DFT results

formula, symmetry, method, result
AlTi6O3, P63/mmc, r2SCAN, unit cell volume 247.8 Å³; number of atoms in the cell 20
Pt3S2, "P-3m1, #164", r2SCAN+rVV10, cell volume V 91.40 Å³; number of formula units Z 1; volume per atom 18.28 Å³
HgCd5S4Se2, "P-3m1, #164", HISS, conventional cell volume (Z = 1) 252.5 Å³
Ga16Co3Sm4, "P4/mmm, #123", r2SCAN, cell volume V (Z = 1) 404.1 Å³
LiAlO2 (lithium aluminum oxide), "P6_3mc, #186", r2SCAN, conventional cell volume 64.72 Å³; number of atoms in the cell 8; volume per atom 8.090 Å³
Mn2CoNiTe4, "P1, #1", r2SCAN, volume of the unit cell (Z = 1) 225.8 Å³
Sn2In3Ni3, "Pm, #6", PET-OMat-S (machine-learned potential), cell volume (8 atoms) 155.7 Å³
TmAl2Ge2, P63/mmc, r2SCAN, unit-cell volume (Z = 2) 201.7 Å³
Cr2C6SbTe2, "P-6m2, #187", SCAN, unit cell volume 196.8 Å³; number of atoms in the cell 11
H6Si5O7, "C2, #5", PBE, unit cell volume (36 atoms) 638.6 Å³
NbCrCSi, "R3m, #160", PET-OMat-S (machine-learned potential), cell volume (hexagonal axes) 151.9 Å³; number of atoms in the cell 12
AlZnNi4, "C2/m, #12", PET-OMat-S (machine-learned potential), volume of the conventional unit cell 139.1 Å³; number of formula units Z 2; volume per atom 11.59 Å³
Al4Ni, "I4/m, #87", LDA, volume of the conventional unit cell (Z = 2) 139.2 Å³; volume per atom 13.92 Å³
GdKTe2, "R-3m, #166", PBEsol, cell volume V (hexagonal axes) 418.4 Å³; number of formula units Z 3; volume per atom 34.87 Å³
GaHgSeI, "P3m1, #156", r2SCAN+D3(BJ), volume of the unit cell (4 atoms) 118.3 Å³
HfZr4C4, "I4/m, #87", r2SCAN, volume of the conventional unit cell 260.4 Å³; number of formula units Z 2
EuRh5InAs2, P4/mmm, PBE, volume of the conventional unit cell 154.4 Å³; number of formula units Z 1
C4H4N4O2Zn, "P2_1/c, #14", r2SCAN+rVV10, volume of the unit cell (Z = 4) 588.0 Å³; volume per atom 9.800 Å³
MnRaF4, "Cmc2_1, #36", r2SCAN+U, volume of the conventional unit cell (Z = 4) 397.9 Å³
PdGd3, "Pnma, #62", r2SCAN, unit cell volume (16 atoms) 463.7 Å³
chalcopyrite zinc germanium phosphide, -, LDA, unit cell volume 306.9 Å³; number of formula units Z 4; volume per atom 19.18 Å³
WSi2 (tungsten disilicide), "Fddd, #70", HSE06, unit cell volume (Z = 8) 319.2 Å³
Co21Sc2B6, "Fm-3m, #225", r2SCAN, cell volume 1166 Å³; number of atoms in the cell 116
NiGe2 (nickel digermanide), "Fm-3m, #225", r2SCAN, cell volume V (12 atoms) 183.6 Å³; volume per atom 15.30 Å³